DFT results

r2SCAN meta-GGA run on monoclinic BiBe2F7 [C2/m] finished: volume of the conventional unit cell (40 atoms) = 596.8 Å³, volume per atom = 14.92 Å³
MACE-MPA-0 (machine-learned potential) run on monoclinic HfTiO4 (hafnium titanate) [P21] finished: unit cell volume (12 atoms) = 124.8 Å³
rigid-ion Morse (force field) run on trigonal MgCoO2 [P3m1] (remark: not the ground state) finished: unit-cell volume = 96.18 Å³, number of atoms in the cell = 8
r2SCAN+rVV10 run on orthorhombic Tl11Sr12AuBr24Cl12 [Imm2] finished: volume of the conventional unit cell (120 atoms) = 3983 Å³
PET-MAD-S 1.6 (machine-learned potential) run on tetragonal Mg3Hg2S3Te2 [I-4m2] finished: unit-cell volume = 555.1 Å³, number of formula units Z = 2, volume per atom = 27.75 Å³
DFT (PBEsol) run on tetragonal Ni2PdSn [P4/mmm] finished: unit cell volume = 54.32 Å³, number of formula units Z = 1, volume per atom = 13.58 Å³
MACE-MPA-0 (machine-learned potential) run on cubic AuInV4Se8 [F-43m] finished: volume of the unit cell = 1268 Å³, number of formula units Z = 4
WC run on tetragonal SrCuSeF [P4/nmm] finished: volume of the unit cell = 143.3 Å³, number of atoms in the cell = 8, volume per atom = 17.92 Å³
r2SCAN+rVV10 run on BaRhAs [P213] finished: unit-cell volume = 295.2 Å³, number of formula units Z = 4
r2SCAN+rVV10 run on Ca9Sn3Si4O16I8 [P1] finished: unit cell volume = 848.4 Å³, number of formula units Z = 1
DFT (PBEsol) run on rhombohedral Ta4Ru3 [R-3m] finished: unit cell volume (hexagonal axes) = 332.4 Å³, number of formula units Z = 3
r2SCAN meta-GGA run on orthorhombic Y2AuAl [Amm2] finished: unit cell volume (8 atoms) = 194.7 Å³, volume per atom = 24.34 Å³
r2SCAN meta-GGA run on trigonal GaGeCN [P3m1] finished: conventional cell volume (Z = 1) = 46.80 Å³
DFT-LDA run on hcp cobalt metal [P63/mmc] finished: unit cell volume = 20.27 Å³, number of atoms in the cell = 2
PET-OMat-S (machine-learned potential) run on tetragonal LiAlGe [I41md] finished: cell volume (Z = 4) = 248.8 Å³
HSE06 hybrid DFT run on monoclinic BaZnSeS [P2/m] finished: conventional cell volume = 269.0 Å³, number of formula units Z = 2
PBE+D3(BJ) run on monoclinic ZnNTe3 [C2/m] finished: volume of the conventional unit cell = 470.3 Å³, number of formula units Z = 4
PET-MAD-S 1.6 (machine-learned potential) run on hexagonal CuMgAs [P63mc] finished: volume of the conventional unit cell (6 atoms) = 116.8 Å³
DFT (PBEsol) run on cubic HgLaScCd [F-43m] finished: cell volume V (Z = 4) = 402.5 Å³, volume per atom = 25.15 Å³
DFT (PBEsol) run on Ti4Ga2GeC [P-3m1] finished: volume of the unit cell = 118.0 Å³, number of formula units Z = 1
r2SCAN+D3(BJ) run on triclinic SbSe2S3F [P1] finished: conventional cell volume (7 atoms) = 172.5 Å³, volume per atom = 24.64 Å³
r2SCAN meta-GGA run on monoclinic Ta3ZrNb2N3 [Cm] finished: cell volume = 247.3 Å³, number of formula units Z = 2
Stillinger-Weber (force field) run on rhombohedral Cd2Zn3Se2Te3 [R3m] finished: cell volume V (hexagonal axes) = 841.6 Å³, number of formula units Z = 3
r2SCAN+rVV10 run on rhombohedral BiInS2 [R-3m] finished: cell volume V (hexagonal axes, Z = 3) = 307.0 Å³
r2SCANh run on tetragonal AcCuOS [P4/nmm] finished: unit cell volume (8 atoms) = 145.4 Å³
PET-MAD-S 1.6+D3(BJ) (machine-learned potential) run on cubic caesium silver antimony chloride finished: unit cell volume = 1206 Å³, number of atoms in the cell = 40, volume per atom = 30.15 Å³
DFT (PBEsol) run on trigonal TiMoC [P31m] finished: unit-cell volume (Z = 3) = 110.6 Å³
r2SCAN-L run on trigonal HfPd2P2 [P-3m1] finished: volume of the unit cell (5 atoms) = 82.74 Å³, volume per atom = 16.55 Å³
r2SCAN meta-GGA run on tetragonal SrMnN2 [P4/nmm] finished: cell volume V = 106.8 Å³, number of atoms in the cell = 8, volume per atom = 13.35 Å³
r2SCAN meta-GGA run on monoclinic In2RuO5 [C2/c] finished: volume of the unit cell (Z = 4) = 376.3 Å³, volume per atom = 11.76 Å³
r2SCAN meta-GGA run on cubic perovskite caesium magnesium chloride finished: unit cell volume = 130.2 Å³, number of formula units Z = 1, volume per atom = 26.03 Å³
r2SCAN meta-GGA run on 1T-vanadous chloride finished: unit cell volume (3 atoms) = 67.41 Å³